Compound; Symmetry; Method; Remark; Result
ordered ZnS₀.₅Te₀.₅; P3m1, no. 156; DFT-LDA; -; conventional cell volume (4 atoms) 90.44 Å³
CuIn₂PSe₂; I-4m2, no. 119; hybrid DFT (HSE06); -; "unit cell volume 301.9 Å³; number of formula units Z 2"
HNa₂SbSr; P4/mbm, no. 127; r2SCAN+rVV10; -; "conventional cell volume 238.8 Å³; number of atoms in the cell 10"
LiRhSnZr; F-43m, no. 216; DFT (r2SCAN); -; "unit cell volume 268.5 Å³; number of atoms in the cell 16"
CoNiTaTi; F-43m, no. 216; DFT-LDA; doubtful; volume of the unit cell (16 atoms) 208.9 Å³
RuSiTi; Pnma, no. 62; CHGNet 0.3.0 (machine-learned potential); -; "unit cell volume 174.9 Å³; number of formula units Z 4"
IrLa₆O₁₂; R-3, no. 148; DFT (r2SCAN); -; "volume of the conventional unit cell (hexagonal axes) 913.7 Å³; number of atoms in the cell 57"
filled skutterudite CeFe₄P₁₂; Im-3, no. 204; r2SCANh; -; "conventional cell volume 463.4 Å³; number of formula units Z 2"
MgOZr₃; Pm-3m, no. 221; DFT (r2SCAN); -; volume of the unit cell (5 atoms) 91.49 Å³
Nd₃Rh₇Sb₄; C2/m, no. 12; DFT (r2SCAN); -; "unit cell volume (Z = 2) 553.0 Å³; volume per atom 19.75 Å³"
antiperovskite La₃NSn; -; hybrid DFT (HSE06); -; unit cell volume (Z = 1) 132.9 Å³
As₃Hf₄S₃SeSi₉Ta₄; P4mm, no. 99; DFT (r2SCAN); -; "unit cell volume 395.0 Å³; number of atoms in the cell 24; volume per atom 16.46 Å³"
corundum-type Co₄Nb₂O₉; -; r2SCANh; -; cell volume V (Z = 2) 323.1 Å³
BrPb₂Sb; P3m1, no. 156; DFT (r2SCAN); -; "unit cell volume 154.9 Å³; number of formula units Z 1"
CaSe₂Sn; R-3m, no. 166; r2SCAN+rVV10; -; volume of the conventional unit cell (hexagonal axes, Z = 3) 321.5 Å³
antiferroelectric sodium cyanide; -; hybrid DFT (HSE06); -; cell volume (6 atoms) 97.16 Å³
CuGaNiRh; F-43m, no. 216; DFT (PBEsol); -; "volume of the unit cell 194.5 Å³; number of atoms in the cell 16"
I₂MgO₆; P2₁, no. 4; MACE-MPA-0+D3(BJ) (machine-learned potential); -; volume of the conventional unit cell (Z = 2) 261.3 Å³
HfCoSi2; Immm; DFT (r2SCAN); -; unit-cell volume (48 atoms) 657.1 Å³
AuMn₂NiSn₂; P-4m2, no. 115; DFT (r2SCAN); -; "unit-cell volume 115.1 Å³; number of atoms in the cell 6; volume per atom 19.18 Å³"
LiOH; P4/nmm; vdW-DF3-opt2; -; unit cell volume (Z = 2) 52.92 Å³
HgZnTe2; P3m1; SevenNet-l3i5 (machine-learned potential); -; "unit-cell volume 132.6 Å³; number of atoms in the cell 4"
AgCu₂In₃; P2₁/c, no. 14; DFT (r2SCAN); -; "unit cell volume 902.9 Å³; number of atoms in the cell 48"
2H-PbI2; P-3m1; r2SCAN+rVV10; -; "volume of the unit cell 127.7 Å³; number of atoms in the cell 3"